DFT results

Crystal & Case & Method & Acceptor ionization energy (1-/0) [eV] & Acceptor level (1-/0) below E$_{c}$ [eV] \\
\hline
wurtzite-stannite copper cadmium tin sulfide & cadmium-site lithium & HSE06 & 0.07 & 1.06 \\